When Be2MgCdSe4 (space group I-4, no. 82) is calculated with r2SCAN meta-GGA, the lowest zone-center optical phonon frequency (negative if imaginary) is 77.08 1/cm.
We ran GGA-PBEsol on Sc2Cd (space group P63/mmc, no. 194) and found that its lowest zone-center optical phonon frequency (negative if imaginary) is 75.92 1/cm.
When LaLuS3 (space group Pnma) is calculated with r2SCAN meta-GGA, the lowest zone-center optical phonon frequency (negative if imaginary) is 37.78 1/cm.
When In3Al2GaP6 (space group C2/m, no. 12) is calculated with GGA-PBEsol, the lowest zone-center optical phonon frequency (negative if imaginary) is 86.26 1/cm.
When Hf2SiC (space group P63/mmc) is calculated with MACE-MPA-0 (machine-learned potential), the lowest zone-center optical phonon frequency (negative if imaginary) is 63.15 1/cm.
We ran HSE06 hybrid DFT on CdZnTe2 (space group Pmm2) (+1% biaxial strain in the (001) plane) and found that its lowest zone-center optical phonon frequency (negative if imaginary) is 29.96 1/cm.
We ran PET-OMat-S+D3(BJ) (machine-learned potential) on NaKInGaF6 (space group F-43m, no. 216) (+4.5% shear strain between [001] and [110]) and found that its lowest zone-center optical phonon frequency (negative if imaginary) is -25.02 1/cm.
We ran rVV10 on W3HfSe4Te4 (space group Pmm2, no. 25) and found that its lowest zone-center optical phonon frequency (negative if imaginary) is 18.57 1/cm.
When Cd2Pb2S3Se (space group Pmm2, no. 25) is calculated with PET-MAD-S 1.6 (machine-learned potential), the lowest zone-center optical phonon frequency (negative if imaginary) is -41.47 1/cm.
We ran GGA-PBEsol on RbLiI2O6 (space group Pm, no. 6) and found that its lowest zone-center optical phonon frequency (negative if imaginary) is 50.14 1/cm, its one-third of the trace of the high-frequency dielectric tensor is 3.381 and its n_∞ (orientational average) is 1.839.
We ran r2SCAN meta-GGA on In4NPAs2 (space group R3m) and found that its lowest zone-center optical phonon frequency (negative if imaginary) is 35.34 1/cm.
We ran HSE06 hybrid DFT on YCu4Ag (space group F-43m) (on the lattice of YPd4Ag) and found that its lowest zone-center optical phonon frequency (negative if imaginary) is 70.88 1/cm.
When orpiment (As2S3) (space group P21/c) is calculated with rVV10, the lowest zone-center optical phonon frequency (negative if imaginary) is 23.43 1/cm.
We ran GGA-PBEsol on CoPdGe4 (space group R-3m, no. 166) (-3% biaxial strain in the (0001) plane, other dimensions held) and found that its lowest zone-center optical phonon frequency (negative if imaginary) is 64.52 1/cm.
We ran GGA-PBEsol on Ti2SiC (space group P4/mmm) and found that its lowest zone-center optical phonon frequency (negative if imaginary) is 61.76 1/cm.
When MgZn3S2Se2 (space group Amm2, no. 38) is calculated with r2SCAN meta-GGA, the lowest zone-center optical phonon frequency (negative if imaginary) is 60.37 1/cm, the one-third of the trace of the high-frequency dielectric tensor is 5.396 and the n_∞ (orientational average) is 2.323.